| crystal | space group | functional | result |
|---|---|---|---|
| HfCoSi | P4/nmm, No. 129 | DFT-PBEsol | unit cell volume (Z = 2) 85.70 Å³ |
| ordered Sn2.5Ge0.5C2 | R3m, No. 160 | DFT (LDA) | unit cell volume (hexagonal axes, 30 atoms) 541.5 Å³ |
| Ni3Cu7 | C2/m, No. 12 | DFT-PBEsol | unit cell volume (20 atoms) 219.4 Å³; volume per atom 10.97 Å³ |
| Ru2PdSi2 | P4/mbm, No. 127 | DFT (r2SCAN) | unit cell volume 132.9 Å³; number of formula units Z 2 |
| K4Au2PBi | Amm2, No. 38 | hybrid DFT (HSE06) | unit cell volume 525.2 Å³; number of atoms in the cell 16; volume per atom 32.82 Å³ |
| CaCoSb2 | P4/nmm, No. 129 | DFT (r2SCAN) | unit cell volume (8 atoms) 187.7 Å³ |
| VMo2Si6 | Fmmm, No. 69 | DFT-PBE | unit cell volume (36 atoms) 482.8 Å³; volume per atom 13.41 Å³ |
| SrCaCu3O5 | Imm2, No. 44 | MACE-MPA-0 (machine-learned potential) | unit cell volume (20 atoms) 243.4 Å³ |
| Al2PCl2Br | P2/m | PET-OMat-S+D3(BJ) (machine-learned potential) | unit cell volume 314.2 Å³; number of atoms in the cell 12; volume per atom 26.18 Å³ |
| BiAuO2 | P21/m | DFT (r2SCAN) | unit cell volume (8 atoms) 140.4 Å³; volume per atom 17.55 Å³ |
| Ta2WMo | Fm-3m, No. 225 | DFT (LDA) | unit cell volume 257.4 Å³; number of formula units Z 4 |
| AlGa2N3 | Cmcm, No. 63 | rev-vdW-DF2 | unit cell volume 261.4 Å³; number of atoms in the cell 24 |
| BaCd2Sb2 | P-3m1, No. 164 | DFT-PBE | unit cell volume (Z = 1) 167.0 Å³ |
| CaIrO4 | C2/c, No. 15 | optPBE-vdW | unit cell volume (24 atoms) 344.4 Å³ |
| YAl3N4 | P3m1 | DFT-PBEsol | unit cell volume 96.86 Å³; number of formula units Z 1 |
| Ba2BiTaO6 | C2/m, No. 12 | DFT (r2SCAN) | unit cell volume 315.7 Å³; number of formula units Z 2; volume per atom 15.78 Å³ |
| CaRhP | P63/mmc | hybrid DFT (HSE06) | unit cell volume 116.4 Å³; number of formula units Z 2; volume per atom 19.40 Å³ |
| CsTiS2 | R3m, No. 160 | hybrid DFT (HSE06) | unit cell volume (hexagonal axes, 12 atoms) 292.3 Å³ |
| Mo2PtCu | Pmm2, No. 25 | EAM (force field) | unit cell volume 60.51 Å³; number of formula units Z 1 |
| Nb4C3N | Fmm2 | OFR2 | unit cell volume 361.3 Å³; number of atoms in the cell 32; volume per atom 11.29 Å³ |
| NaLi5LaSb3 | R3m, No. 160 | r²SCAN+rVV10 | unit cell volume (hexagonal axes) 647.4 Å³; number of atoms in the cell 30; volume per atom 21.58 Å³ |
| PbSn3Te3Se | Amm2 | DFT-PBEsol | unit cell volume 486.7 Å³; number of atoms in the cell 16 |
| rock-salt SnTe | Fm-3m | SCAN | unit cell volume (Z = 4) 254.0 Å³ |
| Fe6Co2Pt3Ni | Amm2 | EAM (force field) | unit cell volume 286.7 Å³; number of atoms in the cell 24; volume per atom 11.95 Å³ |